Simulation summary

1. CaSn₄ [Cmmm]: r2SCAN width of the hyperbolic range of photon energy 0.00 eV, chroma C* 1, lightness L* 92, redness a* 0.00, yellowness b* 1, least plasma energy over polarisations 5.62 eV
2. Tl₂Hg₃Se₄ [C2/c]: r²SCAN+rVV10 bulk modulus 27 GPa
3. Cu₆TaVSe₈ [P-4m2]: r2SCAN density 5.81 g/cm³, energy above competing phases 0 meV/atom, cohesive energy 4.10 eV/atom
4. Cr₃Ni₂Si [I4₁/a], double counting: fixed, kelvin: 600: PBEsol+DMFT at 600 K with a fixed double counting magnetic ions' share of the states at the poorer edge of the gap by DMFT, taken as 0 if there is no gap or a wide band sets it 0.0 %